Calculated properties

* Ca$_3$GeO$_5$ in No. 215: r²SCAN volume of the conventional unit cell (9 atoms) 129.0 Å³
* Ge$_8$SSe$_4$Te$_3$ in No. 6: r²SCAN+rVV10 volume of the conventional unit cell (16 atoms) 402.5 Å³
* InGa$_6$As$_5$P$_2$ in No. 44: GGA-PBEsol volume of the conventional unit cell 634.2 Å³, number of atoms in the cell 28, volume per atom 22.65 Å³
* Rh$_2$ZrSi in No. 62: r²SCAN volume of the conventional unit cell (Z = 4) 245.8 Å³
* MgRuO$_4$ in No. 30: MACE-MPA-0 (machine-learned potential) volume of the conventional unit cell (12 atoms) 133.4 Å³, volume per atom 11.12 Å³
* A15 Mo$_3$Ge: GGA-PBE volume of the conventional unit cell (8 atoms) 122.2 Å³
* Tl$_2$ZnSiS$_4$ in No. 82: r²SCAN+rVV10 volume of the conventional unit cell 383.0 Å³, number of formula units Z 2
* rubidium auride in No. 194: r²SCAN volume of the conventional unit cell 168.0 Å³, number of atoms in the cell 4, volume per atom 42.00 Å³
* HfZrTi$_2$O$_8$ in No. 6: CHGNet 0.3.0+D3(BJ) (machine-learned potential) volume of the conventional unit cell 139.0 Å³, number of formula units Z 1
* SmLa in No. 123: PET-OMat-S (machine-learned potential) volume of the conventional unit cell 70.83 Å³, number of atoms in the cell 2
* HgNiF6 in R-3: r²SCAN+U volume of the conventional unit cell (hexagonal axes, Z = 3) 301.9 Å³, volume per atom 12.58 Å³
* Mg$_3$AlB$_8$ in No. 191: GGA-PBEsol volume of the conventional unit cell 110.0 Å³, number of formula units Z 1
* CeNiSn in No. 62: GGA-PBEsol volume of the conventional unit cell 243.9 Å³, number of formula units Z 4
* elpasolite Cs2NaYBr6 in Fm-3m: GGA-PBE volume of the conventional unit cell (Z = 4) 1520 Å³
* Lu$_2$AcS$_4$ in No. 63: r²SCAN volume of the conventional unit cell 661.4 Å³, number of formula units Z 4, volume per atom 23.62 Å³
* CaMg$_2$Si$_2$ in No. 123: r²SCAN volume of the conventional unit cell 106.4 Å³, number of formula units Z 1
* ZrMnCoSi in No. 216: GGA-PBEsol volume of the conventional unit cell 204.5 Å³, number of atoms in the cell 16, volume per atom 12.78 Å³
* CuCd$_2$ScTe$_4$ in No. 121: GGA-PBEsol volume of the conventional unit cell 504.2 Å³, number of atoms in the cell 16, volume per atom 31.51 Å³
* PaCu2Ga2 in P4/nmm: r²SCAN volume of the conventional unit cell 166.0 Å³, number of atoms in the cell 10
* TaNb$_2$Bi$_3$ in No. 109: r²SCAN volume of the conventional unit cell 550.5 Å³, number of formula units Z 4
* Pb2TiBiSe6 in R-3: GGA-PBEsol volume of the conventional unit cell (hexagonal axes) 830.8 Å³, number of atoms in the cell 30
* Cs$_2$CoCl$_6$ in No. 225: r²SCAN+U+rVV10 volume of the conventional unit cell 1009 Å³, number of atoms in the cell 36
* Cu$_7$Ag in No. 69: r²SCAN volume of the conventional unit cell 390.7 Å³, number of atoms in the cell 32
* Cd$_5$Hg$_2$SeTe$_6$ in No. 44: Stillinger-Weber (force field) volume of the conventional unit cell (28 atoms) 921.9 Å³, volume per atom 32.93 Å³